Formula	Space group	Functional	Result
GaB5P6	P3m1	SevenNet-l3i5 (machine-learned potential)	unit-cell volume (12 atoms) 153.4 Å³
Ag2LaSr2	P4/mbm	DFT-r2SCAN	unit-cell volume 330.7 Å³; number of atoms in the cell 10; volume per atom 33.07 Å³
stannite-type InZn2CuS4	-	DFT-r2SCAN	unit-cell volume 325.9 Å³; number of formula units Z 2
IrMgF6	R-3	DFT-PBEsol	unit-cell volume (hexagonal axes) 309.2 Å³; number of atoms in the cell 24; volume per atom 12.88 Å³
copper(II) fluoride (CuF2)	Pbcn	r2SCAN+U	unit-cell volume (12 atoms) 135.5 Å³; volume per atom 11.29 Å³
Mg3CaF8	Pm-3m	PW91	unit-cell volume (Z = 1) 134.0 Å³; volume per atom 11.17 Å³
GaCo3Mg2	R-3m	SevenNet-l3i5 (machine-learned potential)	unit-cell volume (hexagonal axes, 18 atoms) 252.5 Å³
RuIr	C2/m	DFT-PBEsol	unit-cell volume (8 atoms) 109.6 Å³
Si2O3F2	Fdd2	DFT-PBE	unit-cell volume 959.3 Å³; number of atoms in the cell 56
Al4PAsSb2	I-42m	PET-OMat-S (machine-learned potential)	unit-cell volume 829.3 Å³; number of atoms in the cell 32
Ni3Ru4Ir	P2/m	HSE12	unit-cell volume 99.20 Å³; number of formula units Z 1
Eu2O2(SO4)	C2/c	PBE+D3	unit-cell volume 451.1 Å³; number of atoms in the cell 36; volume per atom 12.53 Å³
Au4Cu2Ni	I4/mmm	DFT-r2SCAN	unit-cell volume (Z = 2) 220.8 Å³; volume per atom 15.77 Å³
tantalum carbide (TaC)	P63/mmc	DFT-r2SCAN	unit-cell volume 135.4 Å³; number of formula units Z 6
Pt2SmSi2	I4/mmm	DFT-PBE	unit-cell volume 182.3 Å³; number of atoms in the cell 10; volume per atom 18.23 Å³
GaAlSSe2	Cc	MACE-MPA-0 (machine-learned potential)	unit-cell volume 566.3 Å³; number of formula units Z 4; volume per atom 28.32 Å³
Hf6InN3	P21/m	DFT-PBEsol	unit-cell volume (20 atoms) 312.8 Å³
RuTaSc	Pmmm	DFT-r2SCAN	unit-cell volume 207.5 Å³; number of atoms in the cell 12
TaW2Ge3Si3	I4mm	PET-OMat-S (machine-learned potential)	unit-cell volume 267.5 Å³; number of formula units Z 2; volume per atom 14.86 Å³
Ti3Te7	P21/m	r2SCAN+rVV10	unit-cell volume 2227 Å³; number of formula units Z 8
La5ZnPb3	P63/mcm	vdW-DF3-opt1	unit-cell volume 557.1 Å³; number of formula units Z 2
cubic double perovskite barium magnesium tungstate	-	r2SCANh	unit-cell volume 531.2 Å³; number of atoms in the cell 40; volume per atom 13.28 Å³
HgMgSeTe	R3m	DFT-r2SCAN	unit-cell volume (hexagonal axes) 371.4 Å³; number of formula units Z 3
Li5PSe	P4/mmm	MACE-MPA-0 (machine-learned potential)	unit-cell volume (7 atoms) 108.1 Å³; volume per atom 15.44 Å³